DFT results

RbNa2MnO4 (I-4), on the lattice of RbNa2ReO4
functional: GGA-PBEsol
remark: doubtful
hole effective mass m$_{h}$* harmonically averaged over directions: 3.893 m_0

LuRhAl (Pnma)
functional: r²SCAN
phonon energy at 50% accumulation of the 77 K electrical resistivity: 10 meV

(11$\bar{2}$0) ordered ZnSe$_{0.25}$S$_{0.75}$ surface (R3m)
functional: RPBE
ΔE_H (RPBE): 1.78 eV

CaHo$_{2}$MgSe$_{4}$ (I4/mmm)
functional: r²SCAN
bulk modulus B$_{0}$: 73 GPa

SrTeS3 (Pna21, orthorhombic), at T = 300 K
functional: r²SCAN+rVV10
heat-carrier mean free path (median): 7.1 nm
median v$_{g}$ of heat-carrying phonons: 1.6 km/s
median phonon scattering time for heat-carrying modes: 3.4 ps

MnPd2Cu (Fm-3m)
functional: r²SCAN+rVV10
V/N: 13.8 Å^3/atom

Sc$_{4}$TeS$_{2}$ (Cmcm)
functional: r²SCAN
density of states at the Fermi energy including spin-orbit interaction: 0.59 per eV per atom

Y$_{8}$GeP$_{3}$S$_{4}$ (R$\bar{3}$m)
functional: r²SCAN
resistivity–mean free path product along the worst axis: 20.4 ×10⁻¹⁶ Ω m²

Sb4Se3S3 (P21/m), S 2p3/2 core level
functional: HSE
binding energy below the valence band edge: 160.40 eV

PdPtZn$_{6}$ (P4/mmm)
functional: r²SCAN
ratio of absorption cross-section to particle volume for a small sphere suspended in water at wavelengths of 400 to 700 nm: 24 μm²/μm³
ratio of absorption cross-section to particle volume for a small sphere suspended in water at wavelengths of 700 to 1350 nm: 1.6 μm²/μm³

Tm(NO3)3 (P21/c), (201) surface, ending in 2 O (out of 5 O) over O (out of TmNO2), NO (out of N2O), N (out of N2O), Tm (out of TmNO2), 2 O (out of 5 O), O, 3 O (out of 5 O), NO2 (out of TmNO2), NO (out of N2O), N (out of N2O), TmNO (out of TmNO2), 3 O (out of 5 O) and O
functional: r²SCAN+rVV10
surface energy per unit area: 0.27 J m⁻²

BaAgGaF6 (P312)
functional: r²SCAN
C$_{11}$: 83.4 GPa
C$_{12}$: 68.4 GPa
C$_{13}$: 43.2 GPa
C$_{33}$: 55.0 GPa
C$_{44}$: 24.4 GPa
C$_{15}$: 5.5 GPa